DFT results

La2NiOsO6 (P21/c); r2SCAN; G 57 GPa; E 154 GPa
Mn4AuS8 (F-43m); r2SCAN; Mn–S nearest-neighbor distance 2.36 Å; Au–S nearest-neighbor distance 2.39 Å
Ca3WO6 (tricalcium tungstate) (R-3, no. 148), vacant calcium site, defect formation energy minimized over growth conditions; r2SCAN with HSE06 band edges; E_f(q = +3, EF = E_VBM) 0.70 eV; E_f(q = +1, EF = E_VBM) 2.31 eV; E_f(q = -1, EF = E_VBM) 4.93 eV; E_f(q = -2, EF = E_VBM) 6.87 eV
Ba8Pd3Au (R-3m); r2SCAN+rVV10; elastic constant C11 28.9 GPa; elastic constant C12 11.7 GPa; elastic constant C13 9.0 GPa; elastic constant C33 14.7 GPa; elastic constant C44 5.5 GPa; elastic constant C14 1.4 GPa
NiCoGe4 (R-3m, no. 166), P = 5 GPa; r2SCAN; density of states within about 0.2 eV of the Fermi energy 0.253 states/eV per atom
HfH2SeS (C2/m, no. 12); rVV10; compression modulus 19 GPa
Ac4N2S3 (C2/m, no. 12); PBEsol; formation energy -1.85 eV/atom
RhInZnO4 (Imma, no. 74); r2SCAN; one-dimensional r.m.s. amplitude of vibration of zinc atoms at 0 K 0.042 Å; one-dimensional r.m.s. amplitude of vibration of indium atoms at 0 K 0.033 Å; one-dimensional r.m.s. amplitude of vibration of rhodium atoms at 0 K 0.029 Å; one-dimensional r.m.s. amplitude of vibration of oxygen atoms at 0 K 0.051 Å
Ruddlesden–Popper Ti2Nd2O5S2; r2SCAN + spin-orbit coupling (remark: The undoped crystal's own electrons and holes change the coefficient by 10 μV/K or more up to 10¹⁸ per cm³ at 900 K, and the second set's often at heavier doping and lower temperature too. Those values hang on the gap, and on giving electrons and holes the same relaxation time. r2SCAN usually makes a gap too narrow. In the DFT code and without spin-orbit coupling, HSE06 gives these bands a gap of 2.02 eV); thermopower S (undoped, a direction, 600 K) 8 μV K⁻¹; thermopower S (undoped, a direction, 900 K) -70 μV K⁻¹; thermoelectric power of the undoped crystal parallel to the c axis at 600 K 1334 μV K⁻¹; thermoelectric power of the undoped crystal parallel to the c axis at 900 K 919 μV K⁻¹
HgC4N3H5Cl2 (P21/m, no. 11), (001) slab, H termination above C and 2 H, from the bulk band edges; HSE06; E_vac − E_VBM 6.37 eV
RbH3FPO4 (Pna21, no. 33); r2SCAN; mean on-site force constant Φii of Rb 34 N/m; mean on-site force constant Φii of H 173 N/m; mean on-site force constant Φii of P 1061 N/m; mean on-site force constant Φii of O 403 N/m; mean on-site force constant Φii of F 189 N/m
Zn2FeSc3 (P4/mmm, no. 123); r2SCAN; Curie temperature TC 657 K; magnetic transition temperature (MFA) 1200 K; TCW 1200 K
In4Ba5Te4S7 (Imm2, no. 44), (010) slab, Te termination above In; r2SCAN+rVV10; γ_surf 0.33 J/m2
Cu2V3SbP6O24 (P1, no. 1); r2SCAN+U; total DOS at the Fermi energy calculated with SOC 0.28 per eV per atom
SrRuVO6 (P3); r2SCAN; average partial charge on strontium by Bader partitioning 1.71 e; average partial charge on ruthenium by Bader partitioning 2.12 e; average partial charge on vanadium by Bader partitioning 2.34 e; average partial charge on oxygen by Bader partitioning -1.03 e
AuMn5 (P-62m, no. 189); OFR2 (remark: doubtful); average volume per atom 14.8 Å3/atom